Within r2SCAN+rVV10, PrGdH2Br4 (P-6m2) is found to have a total magnetic moment without the Pr 4f contribution of 0.00 μB per formula unit.